Formula  Space group  Functional  Remark  Result
TiHf4NbC6  P3m1  DFT-HSE06  -  DOS near E<sub>F</sub> (about ±0.4 eV) 0.154 states/eV per atom
monoclinic Rb<sub>2</sub>N<sub>2</sub>Te  No. 15  r2SCAN+rVV10 shifted to the HSE06 gap  -  calculated absorption onset relative to the band gap 0.15 eV; threshold energy for direct absorption of 10 per micrometer 2.81 eV; α<sub>dir</sub>(589 nm) 0.00 per μm; ideal solar cell efficiency η (thickness L = 0.5 μm, direct absorption) 7.0 %
Fe5Ga2Al  I4/mmm  PBEsol+DMFT at 600 K with a fixed double counting  -  magnetic-ion PDOS normalized to the total DOS at the poorer DMFT gap edge (0 when the gap is absent or determined by a wide band) 0.00 %; site-averaged persistent magnetic moment μ_Fe in DMFT 1.52 Bohr magnetons
MgTiZnGa  Pmmm  DFT-r2SCAN  metallic, and in good metals electrons carry most of the heat  electronic thermal conductivity from the Wiedemann–Franz law at 300 K 51 W m⁻¹ K⁻¹; ratio of bulk to shear moduli (K/G) 1.43; longitudinal sound velocity v<sub>L</sub> 5.71 km s⁻¹; shear-wave speed c<sub>s</sub> 3.44 km s⁻¹; mean acoustic wave velocity 3.80 km s⁻¹; Θ<sub>D</sub> 449 K; minimum lattice thermal conductivity κ<sub>min</sub> 1.1 W m⁻¹ K⁻¹